Simulation summary

[r²SCAN] Cs3ReCl2F6 (space group C2/m): calculated band gap = 0.5 eV
[r²SCAN+rVV10] Sn4Se3S2 (space group C2/m): unscreened plasma energy of free electrons = 2.66 eV, least unscreened plasma energy over polarisations = 2.18 eV, lowest plasmon = 1.24 eV, width of clear window above plasmon = 0.00 eV, sunlight absorbed by an opaque piece = 55 %, daylight through a 10 nm film = 27 %
[HSE06] CaSnTe2 (space group Pm): calculated least direct gap = 0.56 eV
[HSE06] Na2CaPuF8 (space group I-4m2): calculated least direct gap = 3.94 eV
[r²SCAN+rVV10] Ge2TiNbO6 (space group R3): density of states within about 0.2 eV of the Fermi level = 0.469 states/eV per atom
[r²SCAN+rVV10] titanium carbide (100) deposited on InGaAs2(100) [zincblende (110)], coincidence cell 3: shortest distance across = 1.98 Å, interface dipole = 0.333 eV
[r²SCAN+rVV10] BaSi2As2 (space group P42mc): non-polar reference's energy above the crystal = 121 meV/atom
[r²SCAN] LaFe2Al2B (space group P4/mmm): interband ε2 (3 eV) = 11, interband ε2 (5 eV) = 8.6
[r²SCAN+U] CaNi2O3(O2) (space group Pmmn): rms displacement along one axis at 298 K (Ca) = 0.099 Å, rms displacement along one axis at 298 K (Ni) = 0.071 Å, rms displacement along one axis at 298 K (O) = 0.089 Å
[r²SCAN+DMFT at 600 K with a fixed double counting, paramagnetic] Y6CrTe2 (space group P-62m), double counting: fixed, bands: r2scan, kelvin: 600: paramagnet's gap by DMFT = 0.0 eV, lasting local moment by DMFT = 1.79 μB, instantaneous local moment by DMFT = 2.82 μB
[r²SCAN] MgHf2Rh4Sn (space group R-3m): electrons per atom (filled shells, Sn 5p) = 2.9, band centre from the Fermi level (filled shells, Sn 5p) = -4.23 eV
[r²SCAN+rVV10] AlPSe (space group P2_1/m): gap slope with pressure = -7.8 meV/GPa, calculated gap slope with log volume = 0.13 eV, calculated least direct gap slope with log volume = 0.07 eV, hydrostatic bulk modulus = 16.8 GPa
[r²SCAN] RbBa2PaO5 (space group Immm): electrons per atom (filled shells, Rb 4p) = 6.0, band centre from the valence band top (filled shells, Rb 4p) = -10.48 eV, electrons per atom (filled shells, Ba 5p) = 5.9, band centre from the valence band top (filled shells, Ba 5p) = -11.00 eV, electrons per atom (filled shells, Pa 6d) = 1.8, band centre from the valence band top (filled shells, Pa 6d) = -2.67 eV
[r²SCAN] Ni6Ir2Ge (space group P-1): nearest neighbours (Ni–Ge) = 2.44 Å, nearest neighbours (Ni–Ni) = 2.45 Å, nearest neighbours (Ni–Ir) = 2.49 Å, nearest neighbours (Ir–Ge) = 2.52 Å
[r²SCAN] Ti3SnO8 (space group P2): density = 5.07 g/cm³, energy above competing phases = 23 meV/atom, cohesive energy = 6.28 eV/atom
[r²SCAN, Reuss's bound at 300 K] alpha-Al2O3 (space group R-3c): Reuss bulk modulus at 300 K by r2SCAN = 246.8 GPa; vs expt.: bulk modulus = 253 GPa (trigonal)
[r²SCAN+U] NiTi3V2(PO4)6 (space group R3), at 600 K: lattice thermal conductivity within one 100 nm grain (a) = 2.1 W/(m K), lattice thermal conductivity within one 100 nm grain (b) = 2.1 W/(m K), lattice thermal conductivity within one 100 nm grain (c) = 1.9 W/(m K)
[HSE06] MgIn6Ti(BO3)8 (space group R-3): calculated band gap with spin-orbit coupling = 4.15 eV
[r²SCAN+U] Ag2NiRhO4 (space group P2/m): elastic constant (C46) = -1.7 GPa
[r²SCAN] SrY7 (space group Fm-3m): log moment slope with log volume = 1.08, hydrostatic bulk modulus = 33.4 GPa
[r²SCAN] Cs2K2IrO4 (space group C2/m): energy above hull = 5 meV/atom, cohesive energy = 3.76 eV/atom, density = 5.10 g/cm³, formation energy with spin-orbit coupling = -1.367 eV/atom
[r²SCAN+U] BaAmVO4 (space group I4mm): states at Fermi level with spin-orbit coupling = 0.67 per eV per atom
[r²SCAN+U] CaUNbO6 (space group P-31c): sizes of spin moments (with spin-orbit coupling, U) = 0.83 μB, net spin moment (with spin-orbit coupling) = 0.93 μB per formula unit
[r²SCAN] Na8CmO6 (space group P-1): energy above hull = 30 meV/atom, cohesive energy = 3.69 eV/atom, density = 4.29 g/cm³, net moment = 6 μB per formula unit, formation energy with spin-orbit coupling = -1.738 eV/atom